Simulation summary

Zr₂V₃Fe (space group P6₃/mmc, hexagonal); r2SCAN meta-GGA; ρλ along the worst axis: 24.1 ×10⁻¹⁶ Ω m²
Rh₂CoGa (space group Fm3̄m, cubic); r2SCAN meta-GGA; log-log slope of magnetic moment versus volume: 0.33; bulk modulus (K): 220 GPa
YSc3O8 (space group Cm), -1.6% biaxial strain in the (010) plane; r2SCAN meta-GGA; lowest q = 0 optical phonon frequency ν_opt (minus sign if imaginary): 157.9 1/cm; mean clamped-ion dielectric constant: 4.341; static refractive index n(0) averaged over directions: 2.083
TmBi₂O₄I (space group P4/mmm, tetragonal); r2SCAN+D4; modulus of rigidity: 45 GPa; Young's modulus: 114 GPa